C12H12CdN4O5S (P-1) | r2SCAN+rVV10 | stiffness coefficient c45 0.6 GPa | stiffness coefficient c46 -1.7 GPa | stiffness coefficient c56 -0.7 GPa
ZnGa3ON3 (P1) | r2SCAN | stiffness coefficient c24 -0.7 GPa | stiffness coefficient c25 -0.1 GPa | stiffness coefficient c26 -0.6 GPa | stiffness coefficient c34 -1.6 GPa | stiffness coefficient c35 -0.3 GPa | stiffness coefficient c36 -0.4 GPa
BaCaSe2 (R-3m) | r2SCAN+rVV10 | stiffness coefficient c11 78.8 GPa | stiffness coefficient c12 25.3 GPa | stiffness coefficient c13 32.5 GPa | stiffness coefficient c33 78.2 GPa | stiffness coefficient c44 36.9 GPa | stiffness coefficient c14 10.5 GPa
Ga2Si2O7 (C2/m) | r2SCAN (remark: elastically unstable) | stiffness coefficient c11 239 GPa | stiffness coefficient c12 144 GPa | stiffness coefficient c13 142 GPa | stiffness coefficient c22 311 GPa | stiffness coefficient c23 160 GPa | stiffness coefficient c33 352 GPa
C12H10Ho2O16 (P-1) | r2SCAN+rVV10 | stiffness coefficient c45 7.0 GPa | stiffness coefficient c46 2.1 GPa | stiffness coefficient c56 7.4 GPa
DyCoGe (Pnma) | r2SCAN | stiffness coefficient c44 85.6 GPa | stiffness coefficient c55 68.7 GPa | stiffness coefficient c66 71.4 GPa
Y6SeS5 (C2/m) | r2SCAN | stiffness coefficient c44 75.2 GPa | stiffness coefficient c55 75.1 GPa | stiffness coefficient c66 49.5 GPa | stiffness coefficient c15 -35.0 GPa | stiffness coefficient c25 35.1 GPa | stiffness coefficient c35 0.2 GPa
Ni2Se (Cmcm) | r2SCAN+rVV10 | stiffness coefficient c11 136 GPa | stiffness coefficient c12 25.9 GPa | stiffness coefficient c13 33.2 GPa | stiffness coefficient c22 53.8 GPa | stiffness coefficient c23 27.5 GPa | stiffness coefficient c33 142 GPa
ScHf2CuAu2Zn3 (Amm2) | r2SCAN | stiffness coefficient c44 49.1 GPa | stiffness coefficient c55 90.1 GPa | stiffness coefficient c66 83.3 GPa
SrLaCuSi3 (Fmmm) | r2SCAN | stiffness coefficient c11 181 GPa | stiffness coefficient c12 37.7 GPa | stiffness coefficient c13 40.9 GPa | stiffness coefficient c22 128 GPa | stiffness coefficient c23 36.5 GPa | stiffness coefficient c33 187 GPa
Pr2CoPtO6 (P21/c) | r2SCAN+U | stiffness coefficient c11 233 GPa | stiffness coefficient c12 155 GPa | stiffness coefficient c13 137 GPa | stiffness coefficient c22 214 GPa | stiffness coefficient c23 147 GPa | stiffness coefficient c33 259 GPa
YAuGa3 (I4mm) | r2SCAN | stiffness coefficient c11 131 GPa | stiffness coefficient c12 78.3 GPa | stiffness coefficient c13 74.7 GPa | stiffness coefficient c33 168 GPa | stiffness coefficient c44 43.0 GPa | stiffness coefficient c66 48.8 GPa
SrCa3Au (Cm) | r2SCAN | stiffness coefficient c44 15.6 GPa | stiffness coefficient c55 5.1 GPa | stiffness coefficient c66 13.3 GPa | stiffness coefficient c15 -1.4 GPa | stiffness coefficient c25 0.9 GPa | stiffness coefficient c35 -1.6 GPa
Mg2AuGa (P21/m) | r2SCAN | stiffness coefficient c44 32.1 GPa | stiffness coefficient c55 17.3 GPa | stiffness coefficient c66 51.6 GPa | stiffness coefficient c15 17.4 GPa | stiffness coefficient c25 4.3 GPa | stiffness coefficient c35 5.2 GPa
Sc3Pd2Al4 (C2/m) | r2SCAN | stiffness coefficient c44 62.5 GPa | stiffness coefficient c55 70.1 GPa | stiffness coefficient c66 64.1 GPa | stiffness coefficient c15 -16.9 GPa | stiffness coefficient c25 -13.2 GPa | stiffness coefficient c35 -14.9 GPa
Mg2CrN3 (Cmc21) | r2SCAN | stiffness coefficient c11 256 GPa | stiffness coefficient c12 117 GPa | stiffness coefficient c13 113 GPa | stiffness coefficient c22 248 GPa | stiffness coefficient c23 122 GPa | stiffness coefficient c33 86.6 GPa